Computed values

Cd3STe2 (space group P3m1, trigonal) by GGA-PBEsol -> unit-cell volume (6 atoms) 184.9 Å³
AsGa2In4P5 (space group P3m1, trigonal) by GGA-PBEsol -> cell volume V 288.7 Å³, number of formula units Z 1
CuF3He (space group R-3c, rhombohedral) by r²SCAN -> unit cell volume (hexagonal axes, 30 atoms) 312.6 Å³, volume per atom 10.42 Å³
Bi2CdRb2Zn (space group P-6m2, hexagonal) by PET-MAD-S 1.6+D3(BJ) (machine-learned potential) -> volume of the conventional unit cell 217.8 Å³, number of formula units Z 1
beta-yttrium disilicate (space group C2/m, monoclinic) by vdW-DF3-opt2 -> unit cell volume (Z = 2) 288.5 Å³
NaLi2BN2 (space group I4/mmm) by HSE -> volume of the conventional unit cell (Z = 2) 124.9 Å³
Zr3NiSi4 (space group Pm) by SevenNet-0 (machine-learned potential) -> cell volume 135.5 Å³, number of atoms in the cell 8, volume per atom 16.94 Å³
fluorite-type strontium chloride by r2SCAN0 -> conventional cell volume 340.0 Å³, number of atoms in the cell 12